DFT results

compound & symmetry & system & method & result \\
\hline
Zr6BeB11 & P-62m & - & r2SCAN meta-GGA & shear modulus 231 GPa; Young's modulus 520 GPa \\
Al1 In8 Mg2 & P4/mmm & - & r2SCAN meta-GGA & states at the Fermi level per eV per atom of its element (In 5s) 0.14; states at the Fermi level per eV per atom of its element (In 5p) 0.31; states at the Fermi level per eV per atom of its element (Al 3p) 0.22 \\
C$_{25}$H$_{32}$N$_2$O$_7$ & P1 & - & r2SCAN+rVV10 & elastic constant (C44) 4.1 GPa; elastic constant (C55) 4.7 GPa; elastic constant (C66) 3.7 GPa; elastic constant (C14) 1.6 GPa; elastic constant (C15) 0.6 GPa; elastic constant (C16) -2.5 GPa \\
EuClF (europium fluorochloride) & P4/nmm & at 300 K & r2SCAN meta-GGA & cubic forces at classical thermal displacements percent of harmonic 20; four phonon percent of heat carrying phonons scattering 8; tunnelling percent of conductivity 3 \\